Simulation summary

cadmium metastannate (CdSnO3) (Pnma); derived from AMSET without the carriers' screening of phonons (r2SCAN's bands fitted to HSE06's, with spin-orbit coupling), and from the phonons' Boltzmann equation (r2SCAN); ZT_max (n-type, T = 900 K, κph scaled from 300 K) 0.134